- Ag2SO4 [I-42m]: r2SCAN average Bader charge of Ag 0.73 e, average Bader charge of S 4.03 e, average Bader charge of O -1.37 e
- barium titanium tantalum oxide (Ba2Ti3Ta4O18) [P21/c, no. 14]: r2SCAN average Bader charge of Ba 1.69 e, average Bader charge of Ti 2.35 e, average Bader charge of Ta 3.01 e, average Bader charge of O -1.25 e
- Sn2GeAsP2 [Fmm2]: r2SCAN average Bader charge of Sn 0.89 e, average Bader charge of Ge 0.45 e, average Bader charge of As -0.54 e, average Bader charge of P -0.84 e
- calcium lanthanum rhodium silicide (CaLa3Rh2Si6) [P6/mmm, no. 191]: r2SCAN average Bader charge of Ca 1.38 e, average Bader charge of La 1.56 e, average Bader charge of Rh -1.26 e, average Bader charge of Si -0.59 e